{"formula": "Al₄CO₄", "sg": "Cmc2₁", "xc": "PBEsol", "unit cell volume [Å³]": 449.4, "number of atoms in the cell": 36}
{"formula": "Ti₄AgInN₂", "sg": "P6̄m2", "xc": "r2SCAN", "unit cell volume (8 atoms) [Å³]": 111.4, "volume per atom [Å³]": 13.93}
{"formula": "GaSbSe₃", "sg": "Pnma", "xc": "r2SCAN+rVV10", "unit cell volume (20 atoms) [Å³]": 524.2}
{"formula": "Nb₅Sn", "sg": "Cmmm", "xc": "PBEsol", "cell volume (12 atoms) [Å³]": 216.3, "volume per atom [Å³]": 18.02}
{"formula": "Co2AgSn", "sg": "Fm-3m", "xc": "PET-OMat-S (machine-learned potential)", "remark": "not the ground state", "unit cell volume (Z = 4) [Å³]": 231.8, "volume per atom [Å³]": 14.49}
{"formula": "RuPt₂AgIr₄", "sg": "R3̄m", "xc": "PBEsol", "volume of the unit cell (hexagonal axes) [Å³]": 356.4, "number of atoms in the cell": 24}
{"formula": "2H-CuScO₂", "sg": "P6₃/mmc", "xc": "PBEsol", "cell volume V (Z = 2) [Å³]": 100.9, "volume per atom [Å³]": 12.61}
{"formula": "MnSi₃₁B₁₆P₁₆", "sg": "C2", "xc": "r2SCAN", "cell volume V (Z = 2) [Å³]": 1952}
{"formula": "La₄Ge₂SSe", "sg": "Cmmm", "xc": "PBEsol", "cell volume [Å³]": 441.4, "number of formula units Z": 2, "volume per atom [Å³]": 27.59}
{"formula": "YScAu₂Ge₂", "sg": "P3m1", "xc": "rev-vdW-DF2", "cell volume V (Z = 1) [Å³]": 118.5}
{"formula": "Li₃Pb", "sg": "Fm3̄m", "xc": "r2SCAN+D3(BJ)", "volume of the conventional unit cell (16 atoms) [Å³]": 286.1}
{"formula": "CaAgAs", "sg": "P6₃/mmc", "xc": "LDA", "volume of the unit cell [Å³]": 125.1, "number of formula units Z": 2}
{"formula": "BaRu₂SiP", "sg": "I4mm", "xc": "revTPSS", "volume of the conventional unit cell [Å³]": 195.0, "number of formula units Z": 2}
{"formula": "Sr₂Ca₄TeS₅", "sg": "C2", "xc": "r2SCAN", "cell volume [Å³]": 627.3, "number of formula units Z": 2}
{"formula": "rock-salt PbTe", "xc": "r2SCAN+rVV10", "unit-cell volume (Z = 4) [Å³]": 273.5}
{"formula": "Fr₂Pd₃S₄", "sg": "Fmmm", "xc": "r2SCAN+rVV10", "unit cell volume (36 atoms) [Å³]": 965.2, "volume per atom [Å³]": 26.81}
{"formula": "Au₄In₄Sn₃Bi", "sg": "Pm", "xc": "PBEsol", "unit cell volume [Å³]": 293.8, "number of formula units Z": 1}
{"formula": "2H-YCuO2", "sg": "P63/mmc", "xc": "PBEsol+U", "cell volume [Å³]": 121.8, "number of formula units Z": 2}
{"formula": "MgRuPb₂O₆", "sg": "C2/m", "xc": "MACE-MPA-0 (machine-learned potential)", "unit cell volume (20 atoms) [Å³]": 256.0, "volume per atom [Å³]": 12.80}
{"formula": "Rb₃Mn₂Ge₂O₈", "sg": "P1", "xc": "PBE", "unit cell volume (Z = 1) [Å³]": 276.8}
{"formula": "CuFeSe₂", "sg": "Pna2₁", "xc": "r2SCAN+rVV10", "volume of the unit cell (Z = 4) [Å³]": 333.4, "volume per atom [Å³]": 20.84}
{"formula": "GeSiS", "sg": "Cmcm", "xc": "r2SCAN+rVV10", "conventional cell volume [Å³]": 262.8, "number of atoms in the cell": 12}
{"formula": "ordered Sn₀.₆Si₀.₄", "sg": "R3̄m", "xc": "PET-OMat-S (machine-learned potential)", "cell volume V (hexagonal axes, 30 atoms) [Å³]": 887.7}
{"formula": "Fe₂F₅", "sg": "C2", "xc": "r2SCAN+U", "unit-cell volume [Å³]": 363.2, "number of atoms in the cell": 28}